Calculated properties

compound & symmetry & functional & remark & formation enthalpy [eV per atom] & experimental value \\
\hline
α-Pt$_{12}$Si$_5$ & - & r2SCAN & - & -0.61 & - \\
Ca2CoBiO6 & C2/m & LDA & - & -2.22 & - \\
ScCu5Ga7 & Imm2 & r2SCAN & - & -0.23 & - \\
Ta$_2$C & I4/mcm & vdW-DF3-opt2 & doubtful: it includes the strain energy of another functional's geometry & -0.19 & Ta2C (P-3m1): formation enthalpy -210 kJ/mol (298.15 K) \\
AlZnAu$_2$Mg & P3m1 & PET-MAD-S 1.6 (machine-learned potential) & - & -0.41 & - \\
ZrCu5Sb & P4/mmm & PET-MAD-S 1.6 (machine-learned potential) & doubtful: it relaxed to a cell whose proportions differ from the given one's by over 8% & 0.14 & - \\
ZnNa$_2$SiSe$_3$S & Pc & r²SCAN+rVV10 & - & -0.97 & - \\
GaZn$_2$Nb & P4/mmm & PBEsol & - & -0.29 & - \\
Cs$_2$GeICl$_3$ & Pnma & r²SCAN+rVV10 & - & -1.65 & - \\
Ag2HgGeSe4 & I-4 & r2SCAN & - & -0.26 & - \\
IrErO$_4$ & P2$_1$/c & r2SCAN & - & -2.15 & - \\
SnCoLa$_2$O$_6$ & C2/m & r²SCAN+U & - & -2.77 & - \\